Computed values

crystal & symmetry & system & method & result & experiment \\
\hline
TaRhIr2 & P4/mmm & - & r2SCAN & lowest Γ-point phonon frequency excluding acoustic modes (imaginary reported as negative) 123.8 1/cm; isotropically averaged linear thermal expansion coefficient (TEC) at 300 K 6.348 ×10⁻⁶ K⁻¹; macroscopic Grüneisen parameter at 300 K 2.320; constant-pressure heat capacity at 300 K 97.40 J/(mol K); entropy S at T = 298.15 K 135.56 J/(mol K) & - \\
LaYCu2O2Se2 & P4mm & - & r2SCAN & CV,m at 50 K 65.6 J/(mol K); CV,m at 100 K 120.0 J/(mol K); CV,m at 200 K 164.0 J/(mol K); CV,m at 298 K 180.8 J/(mol K); CV,m at 600 K 194.4 J/(mol K); CV,m at 1000 K 197.6 J/(mol K) & - \\
monoclinic Au2Si4Th3 & C2/m, #12 & - & r2SCAN & energy above the ground-state hull 0.0 meV atom⁻¹; E_coh 5.65 eV/atom; DOS at the Fermi level 0.26 per eV per atom; bare linear specific-heat coefficient γb 5.58 mJ/(mol K²); density ρ 10.26 g/cc; ΔHf (incl. SOC) -0.863 eV/atom & - \\
rutile vanadium dioxide (VO2) & P4_2/mnm, #136 & +3.6% shear strain between [110] and [001] & PBEsol+DMFT & electronic specific-heat coefficient γ 21.582 mJ/(mol K²) & - \\
monoclinic NiSe6SnY2 & P2_1/c, #14 & - & PET-OMat, harmonic, at constant volume, on a structure that the potential relaxed and DFT didn't & harmonic phonon heat capacity at 298 K calculated with a machine-learned potential 241 J/(mol K) & - \\
tetragonal CoGa3 & P4_2/mnm, #136 & - & r2SCAN & superconducting energy gap 0.047 meV; London length λL 94 nm; coherence length ξ 1400 nm; γ (with electron-phonon mass enhancement) 2.6 mJ/(K² mol of formula units); density of states at the Fermi level for both spins 0.19 per eV per atom; plasma frequency ωp 2.5 eV & Sommerfeld coefficient 2.5 mJ/(mol K²) (tetragonal) \\
SrZr5O11 & Cmcm & - & r2SCAN, harmonic, at constant volume & CV(298 K) from r2SCAN harmonic phonons 330 J/(mol K) & - \\
orthorhombic InLa2MnS5 & Cmc2_1, #36 & - & r2SCAN & energy above the ground-state hull 101 meV atom⁻¹; E_coh 4.84 eV/atom; DOS at the Fermi level 0.29 per eV per atom; bare linear specific-heat coefficient γb 6.12 mJ/(mol K²); density ρ 4.90 g/cc & - \\
orthorhombic ordered YGe0.5Si0.5 & Amm2, #38 & - & r2SCAN & energy above the ground-state hull 7 meV atom⁻¹; E_coh 5.13 eV/atom; DOS at the Fermi level 0.45 per eV per atom; bare linear specific-heat coefficient γb 2.10 mJ/(mol K²); density ρ 5.21 g/cc & - \\
monoclinic CrPSSe3 & C2/m, #12 & - & r2SCAN+rVV10 & CV,m at 50 K 37.8 J/(mol K); CV,m at 100 K 79.8 J/(mol K); CV,m at 200 K 119.4 J/(mol K); CV,m at 298 K 133.8 J/(mol K); CV,m at 600 K 145.2 J/(mol K); CV,m at 1000 K 148.2 J/(mol K) & - \\
tetragonal Al4Fe5Si & P4/mmm, #123 & - & PBEsol+DMFT & electronic specific-heat coefficient γ 46.27 mJ/(mol K²) & - \\
orthorhombic AlAuCa & Pnma, #62 & - & r2SCAN & CV,m at 50 K 24.9 J/(mol K); CV,m at 100 K 48.9 J/(mol K); CV,m at 200 K 66.0 J/(mol K); CV,m at 298 K 70.8 J/(mol K); CV,m at 600 K 73.8 J/(mol K); CV,m at 1000 K 74.4 J/(mol K) & - \\
Mo2WSi3C6 & P3m1 & - & PBEsol+DMFT & electronic specific-heat coefficient γ 10.36 mJ/(mol K²) & - \\
tetragonal Cu4P2Sc & P4_2/mnm, #136 & - & r2SCAN & energy above the ground-state hull 8 meV atom⁻¹; E_coh 4.31 eV/atom; DOS at the Fermi level 0.24 per eV per atom; bare linear specific-heat coefficient γb 4.06 mJ/(mol K²); density ρ 6.47 g/cc & - \\
triclinic Ag2GeHgSSe3 & P1, #1 & - & r2SCAN+rVV10, harmonic, at constant volume & CV(298 K) from r2SCAN harmonic phonons 189.6 J/(mol K) & - \\
hexagonal Mn6Sn6Tb & P6/mmm, #191 & - & r2SCAN & energy above the ground-state hull 5 meV atom⁻¹; DOS at the Fermi level 0.62 per eV per atom; bare linear specific-heat coefficient γb 19.1 mJ/(mol K²); density ρ 7.79 g/cc; total magnetic moment without the 4f contribution 20.90 μB per formula unit; ΔHf (incl. SOC) -0.193 eV/atom & - \\